{"compound": "MnZn6Ga2", "space_group": "C2/m, no. 12", "method": "r²SCAN", "net magnetic moment [μB per atom]": 0.00}
{"compound": "ScGa2 (010)", "space_group": "Cmmm, no. 65", "system": "Ga-terminated, with Sc beneath", "method": "r²SCAN", "work function [eV]": 3.73}
{"compound": "RbSrBiCl6", "space_group": "P-31c, no. 163", "method": "r²SCAN+rVV10", "field gradient Vzz (Cl) [×10²¹ V/m²]": 8.51, "field gradient's asymmetry (Cl)": 0.34, "quadrupole coupling size (Cl) [MHz]": 16.8, "highest NQR line (Cl) [MHz]": 8.56}
{"compound": "LaMg5Sb4", "space_group": "P-3m1, no. 164", "method": "r²SCAN+rVV10", "field gradient Vzz (La) [×10²¹ V/m²]": -0.28, "field gradient's asymmetry (La)": 0.00, "quadrupole coupling size (La) [MHz]": 1.37, "highest NQR line (La) [MHz]": 0.294}
{"compound": "Ni3SnSe4", "space_group": "C2, no. 5", "method": "r²SCAN", "resistivity times mean free path along worst axis [×10⁻¹⁶ Ω m²]": 146}
{"compound": "NiZn7", "space_group": "Fm-3m, no. 225", "method": "r²SCAN", "field gradient Vzz (Ni) [×10²¹ V/m²]": 0.00}
{"compound": "alpha-quartz GeO2", "space_group": "P3121", "system": "P on Ge's site next to a vacancy of O", "method": "HSE06", "remark": "P_Ge–v_O(0) is lower with its parts further apart", "binding energy (positive if they attract) (P_Ge(+1) + v_O(0) + e⁻ → P_Ge–v_O(0)) [eV]": -0.27}
{"compound": "BaZrWN4", "space_group": "C2/m, no. 12", "method": "r²SCAN", "density [g/cm³]": 6.56, "energy above competing phases [meV/atom]": -62, "cohesive energy [eV/atom]": 6.24}
{"compound": "CaLa2SnO6", "space_group": "R3, no. 146", "method": "r²SCAN+rVV10", "mean electron effective mass [electron masses]": 0.67}
{"compound": "La4SnSbS2", "space_group": "P2/m, no. 10", "method": "r²SCAN+rVV10", "permittivity at 633 nm (ε1)": 5.4, "permittivity at 633 nm (ε2)": 8.3}
{"compound": "Rb2KNaAu4Se2S2", "space_group": "Imm2, no. 44", "method": "WC", "remark": "doubtful: it includes the strain energy of another functional's geometry", "energy of mixing from RbKAu2SeS and RbNaAu2SeS in the Amm2 structure [meV/atom]": 3.897}
{"compound": "Si2N2O", "space_group": "Cmc21, no. 36", "system": "F replacing O adjacent to antisite N on the O sublattice", "method": "HSE06", "remark": "shallow levels aren't counted", "highest stable charge [e]": 1}
{"compound": "MoZn7", "space_group": "Fm-3m, no. 225", "system": "electrons in the conduction band", "method": "HSE06+SOC", "Seebeck coefficient at 300 K (doping 1e+18 per cm³) [μV/K]": 2, "Seebeck coefficient at 300 K (doping 1e+19 per cm³) [μV/K]": 2, "Seebeck coefficient at 300 K (doping 1e+20 per cm³) [μV/K]": 2, "Seebeck coefficient at 300 K (doping 1e+21 per cm³) [μV/K]": 2}
{"compound": "V2CuGa", "space_group": "P4/mmm", "method": "r²SCAN", "remark": "The state that began with all its spins parallel has lost its moments, and lies 128 meV per spin above this order in r2SCAN, which is far less than parallel spins do in the model. So its spins don't follow the model, and none of these values can be relied on", "Neel temperature [K]": 1010, "mean field temperature [K]": 1390, "Curie Weiss temperature [K]": -1150, "magnon bandwidth [meV]": 533, "fastest magnon speed [km/s]": 130, "slowest magnon speed [km/s]": 95}
{"compound": "Ti5C4N (011)", "space_group": "Immm, no. 71", "system": "N-terminated, with Ti beneath and, on the other side, Ti-terminated, with C, Ti, C, Ti, C, Ti and C beneath", "method": "r²SCAN", "mean surface energy [J/m²]": 2.80, "mean tensile surface stress averaged over directions [N/m]": 1.1}
{"compound": "CaPdTe", "space_group": "P63mc, no. 186", "method": "r²SCAN", "volume [Å³ per atom]": 24.1}
{"compound": "SrTiO3", "space_group": "P21/m, no. 11", "system": "electrons in the conduction band", "method": "r²SCAN+SOC", "remark": "The electrons are so heavy that they may hop rather than move in bands, which the calculation assumes", "Seebeck coefficient at 300 K (doping 1e+18 per cm³) [μV/K]": -722, "Seebeck coefficient at 300 K (doping 1e+19 per cm³) [μV/K]": -524, "Seebeck coefficient at 300 K (doping 1e+20 per cm³) [μV/K]": -329, "Seebeck coefficient at 300 K (doping 1e+21 per cm³) [μV/K]": -154}
{"compound": "Ni2Te3", "space_group": "R-3m, no. 166", "method": "r²SCAN+rVV10", "states at the Fermi level per eV per atom of its element (Ni 3d)": 0.54, "states at the Fermi level per eV per atom of its element (Te 5s)": 0.029, "states at the Fermi level per eV per atom of its element (Te 5p)": 0.45}
{"compound": "KPO3", "space_group": "P21/c, no. 14", "system": "Na replacing K, at (0.23, 0.08, 0.88), Wyckoff 4e, for the growth condition that minimizes the defect's E_f", "method": "r²SCAN with HSE06 band edges", "formation energy with Fermi level in mid gap [eV]": 0.06}
{"compound": "Ti7TaC8", "space_group": "Fm-3m", "system": "at 300 K", "method": "r²SCAN", "remark": "metallic, and in good metals electrons carry most of the heat; the lattice part leaves out scattering by electrons, so may be too high", "electronic thermal conductivity by Wiedemann Franz at 300 K [W/(m K)]": 55, "lattice thermal conductivity [W/(m K)]": 26, "isotopically pure lattice thermal conductivity [W/(m K)]": 27, "lattice thermal conductivity in 100 nm grains [W/(m K)]": 13, "lattice thermal diffusivity [mm²/s]": 9.3, "isochoric heat capacity [MJ/(m³ K)]": 2.78, "heat capacity weighted anharmonic linewidth percent of frequency": 0.52}
{"compound": "La3GdZr4O14", "space_group": "R-3m, no. 166", "method": "r²SCAN", "site moments (Gd) [μB]": 6.85}
{"compound": "Y2Ni12Si7", "space_group": "P-6, no. 174", "method": "r²SCAN", "colour CIELAB (L*)": 75, "colour CIELAB (a*)": 2, "colour CIELAB (b*)": 3, "colour CIELAB (C*)": 4}
{"compound": "fcc LaH3", "system": "p-type conduction", "method": "r²SCAN+SOC", "remark": "The undoped crystal's own electrons and holes change the coefficient by 10 μV/K or more up to 10¹⁸ per cm³ at 300 K, up to 10¹⁹ at 600 K and up to 10²⁰ at 900 K, and the second set's often at heavier doping and lower temperature too. Those values hang on the gap, and on giving electrons and holes the same relaxation time. r2SCAN usually makes a gap too narrow. HSE06 gives these bands a gap of 0.21 eV", "highest power factor over relaxation time (with a coefficient of at least 100 microvolt per K, 600 K) [×10¹⁰ W/(m K² s)]": 4.4}
{"compound": "Rb3MgH5", "space_group": "I4/mcm, no. 140", "system": "Na replacing Rb (8-fold site), on 1 of 12 sublattice sites", "method": "r²SCAN", "substitution energy [eV]": 0.38}
{"compound": "BaTb2NiO5", "space_group": "Immm", "system": "at 300 K", "method": "r²SCAN+U", "lattice thermal conductivity within one 100 nm grain (a) [W/(m K)]": 3.4, "lattice thermal conductivity within one 100 nm grain (b) [W/(m K)]": 2.7, "lattice thermal conductivity within one 100 nm grain (c) [W/(m K)]": 2.0}
{"compound": "GeSiO3", "space_group": "Pm-3m", "method": "HSEsol", "reflectance at 589 nm [%]": 18.52, "refractive index at 589 nm": 2.511, "extinction coefficient at 589 nm": 0.000, "refractive index at 193 nm": 2.318, "extinction coefficient at 193 nm": 2.098}
{"compound": "film of Ni2Si(001) (Pnma) on SnNb2O6(100) (C2/c)", "method": "r²SCAN+rVV10", "remark": "this method failed a lab check: work of separation", "work of separation [J/m²]": 1.05}
{"compound": "Ga2Sn2S5", "space_group": "Pna21, no. 33", "system": "119Sn Mössbauer spectrum", "method": "r²SCAN", "mean isomer shift against CaSnO3 or SnO2 [mm/s]": 3.48}
{"compound": "K2MgCl4", "space_group": "I4/mmm, no. 139", "method": "HSE06", "calculated least direct gap [eV]": 6.63, "calculated band gap with spin-orbit coupling [eV]": 6.37}
{"compound": "2D heterostructure ZrSeS/HfNCl", "method": "r²SCAN+rVV10", "binding energy [meV/Å²]": 12.9, "spacing [Å]": 3.34, "interface dipole [eV]": 0.0747}
{"compound": "Mo2Ga4Al3", "space_group": "C2/m, no. 12", "method": "r²SCAN", "states at the Fermi level [per eV per atom]": 0.38}
{"compound": "Li3MgGeP3", "space_group": "Cm", "system": "bands: hse06, direction: fastest, kelvin: 300, field: 100, length: 50, deformation: 1.4", "method": "ensemble Monte Carlo (on r²SCAN's valleys corrected by HSE06, with an input set by hand)", "remark": "with an input chosen by hand, with couplings borrowed from higher states, still rising where the simulation ends", "maximum drift velocity of electrons [10⁷ cm/s]": 1.70}